First-principles data

We ran DFT-PBEsol on Ti3VC2Sb2 (P3m1) and found that its conventional cell volume is 113.5 Å³, its number of formula units Z is 1 and its volume per atom is 14.18 Å³.
When NbCoSi (No. 216) is calculated with DFT-r2SCAN, the unit-cell volume is 175.3 Å³ and the number of formula units Z is 4.